Calculated properties

Task: estimate the DFT (r2SCAN) result for La2NiPtN (P4/mmm).
Answer: ε_2^inter(3 eV) 9.4 and ε_2^inter(5 eV) 8.2

Q: What does DFT (r2SCAN) give for SrIrPdGe2 (P4/nmm)?
A: The ε_2^inter(3 eV) is 6.2 and the ε_2^inter(5 eV) is 5.3.

Task: estimate the DFT (r2SCAN) result for Au5InTe (P4/mmm).
Answer: ε_2^inter(0.5 eV) 93, ε_2^inter(0.75 eV) 63, ε_2^inter(1 eV) 37, ε_2^inter(1.25 eV) 29, ε_2^inter(1.5 eV) 20 and ε_2^inter(2 eV) 13

Task: estimate the DFT (r2SCAN) result for Sr3Au2In3 (Cmcm).
Answer: ε_2^inter(3 eV) 8.4 and ε_2^inter(5 eV) 4.9

Task: estimate the DFT (r2SCAN) result for Ti5Si2Bi (I4/mcm).
Answer: ε_2^inter(3 eV) 12 and ε_2^inter(5 eV) 9.4

Task: estimate the DFT (r2SCAN) result for VFeCoNi (Pmmm).
Answer: ε_2^inter(3 eV) 26 and ε_2^inter(5 eV) 7.1

Q: What does DFT (r2SCAN) give for VFeRhIr (I-4m2)?
A: The ε_2^inter(3 eV) is 26 and the ε_2^inter(5 eV) is 8.5.

Q: What does DFT (r2SCAN) give for ZrFeRh4Zn2 (P4/mmm)?
A: The ε_2^inter(0.5 eV) is 25, the ε_2^inter(0.75 eV) is 36, the ε_2^inter(1 eV) is 34, the ε_2^inter(1.25 eV) is 33, the ε_2^inter(1.5 eV) is 32 and the ε_2^inter(2 eV) is 25.

Task: estimate the DFT (r2SCAN) result for Y2Pt4CuSb3 (P-4m2).
Answer: ε_2^inter(0.5 eV) 63, ε_2^inter(0.75 eV) 46, ε_2^inter(1 eV) 22, ε_2^inter(1.25 eV) 18, ε_2^inter(1.5 eV) 17 and ε_2^inter(2 eV) 12

Task: estimate the DFT (r2SCAN) result for Ni4CuGa3 (P4/mmm).
Answer: ε_2^inter(0.5 eV) 54, ε_2^inter(0.75 eV) 21, ε_2^inter(1 eV) 15, ε_2^inter(1.25 eV) 16, ε_2^inter(1.5 eV) 15 and ε_2^inter(2 eV) 12

Task: estimate the r2SCAN+rVV10 result for LaFe (R-3m).
Answer: ε_2^inter(3 eV) 13 and ε_2^inter(5 eV) 6.0

Task: estimate the r2SCAN+rVV10 result for ZrTeSeS (P2_1/m).
Answer: ε_2^inter(0.5 eV) 0.74, ε_2^inter(0.75 eV) 2.7, ε_2^inter(1 eV) 5.9, ε_2^inter(1.25 eV) 9.5, ε_2^inter(1.5 eV) 16 and ε_2^inter(2 eV) 11

Task: estimate the DFT (r2SCAN) result for Y2PtAuGa4 (Amm2).
Answer: ε_2^inter(0.5 eV) 29, ε_2^inter(0.75 eV) 28, ε_2^inter(1 eV) 21, ε_2^inter(1.25 eV) 29, ε_2^inter(1.5 eV) 33 and ε_2^inter(2 eV) 23

Q: What does DFT (r2SCAN) give for Mg2AlB6 (Pbam)?
A: The ε_2^inter(3 eV) is 5.6 and the ε_2^inter(5 eV) is 9.7.

Task: estimate the r2SCAN+rVV10 result for ordered Hg0.75Cd0.25Te (P-43m).
Answer: ε_2^inter(3 eV) 7.1 and ε_2^inter(5 eV) 10

Q: What does r2SCAN+rVV10 give for Pd3IrSe8 (R-3m)?
A: The ε_2^inter(0.5 eV) is 42, the ε_2^inter(0.75 eV) is 21, the ε_2^inter(1 eV) is 22, the ε_2^inter(1.25 eV) is 17, the ε_2^inter(1.5 eV) is 20 and the ε_2^inter(2 eV) is 19.